| crystal | symmetry | method | result |
|---|---|---|---|
| monoclinic LiAlTe2O6 | P21/c, no. 14 | r2SCAN | unit cell volume (20 atoms) 232.8 Å³ |
| La3PdZn3 | Imm2 | r2SCAN | unit cell volume 352.8 Å³; number of atoms in the cell 14 |
| rhombohedral Hg3ZnMg4F8 | R-3m, no. 166 | PET-MAD-S 1.6 (machine-learned potential) | volume of the conventional unit cell (hexagonal axes) 824.3 Å³; number of formula units Z 3 |
| orthorhombic Pd2SmGe | Pnma, no. 62 | r2SCAN | volume of the unit cell (16 atoms) 300.5 Å³ |
| tetragonal ZnAuPd2 | P4/mmm, no. 123 | PBEsol | unit cell volume (Z = 1) 58.83 Å³ |
| tetragonal Li6S2Se | I4/mmm, no. 139 | optB88-vdW | unit-cell volume (Z = 2) 291.2 Å³; volume per atom 16.18 Å³ |
| orthorhombic Au5Pt | Cmmm, no. 65 | PBEsol | cell volume (12 atoms) 199.7 Å³; volume per atom 16.64 Å³ |
| trigonal Zn2Cd2SrBa | P-3m1, no. 164 | WC | cell volume 163.9 Å³; number of formula units Z 1 |